Simulation summary

formula & space group & functional & result \\
\hline
Nb$_{6}$FeBi$_{2}$ & P$\bar{6}$2m, no. 189 & r2SCAN-L & unit cell volume (Z = 1) 171.5 Å³ \\
Hf$_{3}$Ge$_{2}$ & P4/mbm, no. 127 & PET-MAD (a learned potential that was trained on r2SCAN), at its own relaxed structure and not DFT's & cell volume 186.6 Å³; number of formula units Z 2 \\
InNbMoO$_{7}$ & P$\bar{3}$, no. 147 & r2SCAN+rVV10 & unit cell volume 282.6 Å³; number of formula units Z 2 \\
Cs$_{4}$Pt$_{2}$S$_{2}$TeSe & Cm, no. 8 & DFT (LDA) & cell volume V 593.3 Å³; number of formula units Z 2 \\
Zn2GaO2N & Cmc21 & hybrid DFT (HSE06) & unit cell volume 283.0 Å³; number of formula units Z 4 \\
CrP$_{2}$Se$_{6}$ & R3, no. 146 & r2SCAN+rVV10 & cell volume V (hexagonal axes) 655.3 Å³; number of formula units Z 3; volume per atom 24.27 Å³ \\
SrRuIrGa$_{2}$ & I$\bar{4}$m2, no. 119 & DFT (r2SCAN) & unit cell volume (Z = 2) 191.8 Å³ \\
Y$_{3}$Pt$_{4}$Ga$_{2}$ & C2/m, no. 12 & DFT (r2SCAN) & volume of the conventional unit cell (Z = 2) 358.0 Å³ \\